r2SCAN+rVV10 gives orthorhombic Cs1 S4 Si1 Tb1 (P2₁2₁2₁, #19) a minimum Si–S interatomic distance of 2.10 Å, a minimum Tb–S interatomic distance of 2.77 Å and a minimum Cs–S interatomic distance of 3.42 Å. r2SCAN+rVV10 shifted to the HSE06 gap predicts that monoclinic C₈H₉N₃ (P2₁/c, #14) has a long-wavelength index of refraction of 1.82, an electronic contribution to the dielectric constant of 3.32, an optical constant n at 589 nm of 1.89, a zero-frequency electronic birefringence Δn(0) of 0.208, a birefringence at 589 nm of 0.226 and an Abbe no. of 16. DFT (PBEsol) gives hexagonal Y1 Zn2 (P6̄2m, #189) a near-Fermi-level density of states (DOS, window half-width ≈ 0.2 eV) of 0.783 states/eV per atom, a VRH shear modulus G of 34.42 GPa, a polycrystalline Young's modulus (Hill) of 89.60 GPa, a stiffness matrix element C11 of 107.9 GPa, a stiffness matrix element C12 of 43.71 GPa and a stiffness matrix element C13 of 66.82 GPa. r2SCAN+rVV10 with HSE06 band edges gives the point defect N_O in orthorhombic B5 Bi3 O12 (Pnma, #62) (site 4c at 0.28 0.25 0.55, in the growth that favours it most) a defect formation energy at the valence band maximum (q = +3) of 0.64 eV, a defect formation energy at the valence band maximum (q = +2) of 0.81 eV, a defect formation energy at the valence band maximum (q = +1) of 2.07 eV, a defect formation energy at the valence band maximum (q = 0) of 3.47 eV and a defect formation energy at the valence band maximum (q = -1) of 4.79 eV. r2SCAN+U predicts that tetragonal Ca1 Mg30 O32 V1 (P4/mmm, #123) (at 300 K) has a lattice thermal conductivity of 30 W m⁻¹ K⁻¹, an isotope-pure lattice thermal conductivity (LTC) of 31 W m⁻¹ K⁻¹, a lattice thermal conductivity at a grain size of 100 nm of 13 W m⁻¹ K⁻¹, a lattice thermal diffusivity (D_lat) of 9.1 mm²/s, a volumetric heat capacity at constant volume of 3.25 MJ/(m³ K) and a mode-heat-capacity-weighted average anharmonic linewidth as a percentage of frequency of 0.81. DFT (r2SCAN) predicts that rhombohedral B6 Br1 K3 O10 (R3m, #160) has an effective mass of electrons in the (001) plane of 0.53 m₀ and an electron effective mass along [001] of 0.49 m₀. DFT (r2SCAN) gives CaIr2B2 (Fddd) an Ir 5d electron count per atom (filled states) of 8.0, an Ir 5d-band center vs. EF (occupied states) of -3.84 eV, a B 2p electron count per atom (filled states) of 2.6 and a B 2p-band center vs. EF (occupied states) of -4.32 eV. r2SCAN+rVV10 predicts that SrCu2Te2 (P-3m1) has a size of the Cu NMR quadrupolar coupling CQ of 6.53 MHz, a max. NQR freq. (Cu) of 3.26 MHz, a main component Vzz of the EFG tensor at Te of -5.04 ×10²¹ V/m² and a η of the EFG at Te of 0.00. derived from diffusion Monte Carlo on cohesion (with LDA's fixed nodes) and from the RPA on formation and cohesion (on r2SCAN's orbitals) predicts that monoclinic B1 N2 O6 P3 (C2, #5) has a RPA underestimation of the cohesive energy of 0.30 eV per atom. DFT (r2SCAN) gives Sr2PdPtAl4 (Amm2) a cell volume per atom of 22.4 A^3/atom. hybrid DFT (HSE06) predicts that orthorhombic Ca1 Ho2 S4 (Pnma, #62) (remark: 4f levels left out) has a calculated direct band gap of 2.41 eV. r2SCAN+rVV10 gives C24H20N6O2 (P-1) an average QTAIM atomic volume of C of 9.6 Å^3, an average QTAIM atomic volume of H of 5.3 Å^3, an average QTAIM atomic volume of O of 16.5 Å^3 and an average QTAIM atomic volume of N of 15.7 Å^3. r2SCAN with HSE06 band edges gives the point defect Y_Ca in rock-salt CaO (Fm3̄m, #225) (in the growth that favours it most) (remark: further charges may be stable) a defect formation energy at the valence band maximum (q = +1) of -4.43 eV and a defect formation energy at the valence band maximum (q = 0) of 0.85 eV. DFT (r2SCAN) predicts that Ni13Ga2 (P-1) has a formation energy from the elements of -0.11 eV per atom. r2SCAN+rVV10 with HSE06 band edges predicts that P21/c Pt5Se4(001) on I222 Ag2BaSnS4(001) (remark: this method failed a lab check: a barrier's change between two metals on one substrate) has a φBn of 0.89 eV and a φBp of 0.43 eV. DFT (r2SCAN) predicts that cubic Al1 Ru1 Ta1 V1 (F4̄3m, #216) has a Re(ε) at 633 nm of 23 and an imaginary part of the relative permittivity at 633 nm of 27.